First-principles data

We ran r2SCAN+rVV10 on BiNaSe$_2$ (I4$_1$/amd) and found that its cell volume V (Z = 4) is 414.7 Å³.

When Nb$_5$Si$_2$B (Ima2) is calculated with PBE, the unit cell volume (32 atoms) is 488.3 Å³.